crystal	symmetry	functional	result
CoNbPtSi$_2$	I-4m2, tetragonal	r²SCAN	unit cell volume (Z = 2) 139.6 Å³
NiRh	I4$_1$/amd, tetragonal	r²SCAN	unit-cell volume (Z = 4) 97.49 Å³
Mo$_4$Nb$_3$Ti	Pmmm, orthorhombic	r²SCAN	unit cell volume (8 atoms) 131.4 Å³
LiS$_2$Sc	R3m, rhombohedral	GGA-PBE	cell volume (hexagonal axes, Z = 3) 280.6 Å³
CuRhSi$_2$Zr	F222, orthorhombic	GGA-PBEsol	unit cell volume 289.9 Å³; number of atoms in the cell 20
akimotoite (MgSiO3)	R-3	PET-OMat-S (machine-learned potential)	unit cell volume (hexagonal axes, 30 atoms) 272.1 Å³
CLiS$_2$V$_2$	P-3m1, trigonal	r²SCAN	cell volume V (Z = 1) 75.54 Å³
In$_2$Li$_4$N$_8$SnZn$_5$	P-42m, tetragonal	HSE	unit cell volume (20 atoms) 231.2 Å³; volume per atom 11.56 Å³